Simulation summary

- In2 Mg1 O6 V1 (space group No. 1): r²SCAN+U rms displacement along one axis at 298 K (Mg) 0.074 Å, rms displacement along one axis at 298 K (In) 0.067 Å, rms displacement along one axis at 298 K (V) 0.063 Å, rms displacement along one axis at 298 K (O) 0.075 Å
- smithsonite (ZnCO3): MACE-MPA-0 (machine-learned potential) formation energy -1.58 eV/atom [observed: formation enthalpy = -812.78 kJ/mol (298.15 K)]